Calculated properties

Formula  Space group  Method  Cr spin moment [μ_B]
spinel CdCr2O4  Fd-3m  DFT (PBEsol)  2.33